First-principles data

Calculations on Ga2SbAs (space group P4mm) with PBE+D3(BJ) yield a conventional cell volume of 87.89 Å³ and a number of formula units Z of 1.

With GGA-PBEsol, we obtain for Mo2TiWO8 (space group #8) a conventional cell volume (Z = 2) of 288.4 Å³.

With r²SCAN, we obtain for YLiSiO4 (space group #14) a conventional cell volume of 331.5 Å³ and a number of formula units Z of 4.

Calculations on Sn4Cu2La3 (space group #12) with HSE06 yield a conventional cell volume (Z = 2) of 478.2 Å³ and a volume per atom of 26.57 Å³.

Calculations on Fe2MnB (space group #62) with r²SCAN yield a conventional cell volume (Z = 4) of 165.0 Å³.

With r²SCAN, we obtain for GaLiCl4 (space group #82) a conventional cell volume (12 atoms) of 317.9 Å³.

With r2SCAN+rVV10, we obtain for Pt2TlSe3 (space group #166) a conventional cell volume (hexagonal axes, Z = 6) of 856.1 Å³.

Calculations on Mo13S25 (space group #51) with r2SCAN+D4 yield a conventional cell volume (76 atoms) of 1397 Å³ and a volume per atom of 18.38 Å³.

Calculations on InTlSeCl6 (space group #82) with r²SCAN yield a conventional cell volume (Z = 2) of 486.9 Å³ and a volume per atom of 27.05 Å³.

Calculations on CrCl2F (space group Immm) with r2SCAN+U yield a conventional cell volume of 159.2 Å³ and a number of formula units Z of 2.

Calculations on SnGa2AuSr (space group #44) with PET-MAD-S 1.6 (machine-learned potential) yield a conventional cell volume (10 atoms) of 231.5 Å³.

With r2SCAN+rVV10, we obtain for BeBa2Se2F2 (space group #72) a conventional cell volume of 616.8 Å³ and a number of formula units Z of 4.

With r²SCAN, we obtain for W2Si (space group #129) a conventional cell volume (6 atoms) of 88.26 Å³ and a volume per atom of 14.71 Å³.

With optB88-vdW, we obtain for SiO2 (space group #182) a conventional cell volume of 185.4 Å³ and a number of atoms in the cell of 12.

With r²SCAN, we obtain for AlAuW2 (space group #139) a conventional cell volume (Z = 2) of 126.4 Å³.

With r2SCANh, we obtain for Zn16Mg7SrN16 (space group #164) a conventional cell volume (40 atoms) of 448.0 Å³.

With PET-OMat-S+D3(BJ) (machine-learned potential), we obtain for MoSTe (space group #186) a conventional cell volume of 121.8 Å³ and a number of formula units Z of 2.

With MACE-MPA-0 (machine-learned potential), we obtain for AlInPAs (space group #25) a conventional cell volume of 99.03 Å³ and a number of formula units Z of 1.

With PET-OMAD-S (machine-learned potential), we obtain for Y2C3N6 (space group #12) a conventional cell volume (Z = 2) of 275.0 Å³.

With r2SCAN+D4, we obtain for Ge3Si2Te5 (space group #8) a conventional cell volume of 544.4 Å³, a number of formula units Z of 2 and a volume per atom of 27.22 Å³.

With r²SCAN, we obtain for Sn6SiO8 (space group #186) a conventional cell volume (Z = 2) of 551.1 Å³.

With r²SCAN, we obtain for Pt6Sc2B (space group #225) a conventional cell volume of 547.6 Å³, a number of atoms in the cell of 36 and a volume per atom of 15.21 Å³.

Calculations on CaNi2Se4 (space group Fd-3m) with GGA-PBE yield a conventional cell volume (Z = 8) of 1273 Å³ and a volume per atom of 22.73 Å³.

Calculations on NiLaON (space group #47) with r2SCAN+rVV10 yield a conventional cell volume (4 atoms) of 51.54 Å³.